| Compound | Symmetry | Functional | Plasma frequency [eV] | Rms Fermi velocity [×10⁵ m/s] | Resistivity times mean free path [×10⁻¹⁶ Ω m²] |
|---|---|---|---|---|---|
| Zr2TcRu | Fm-3m | r2SCAN meta-GGA | 6.28 | 8.14 | 10.5 |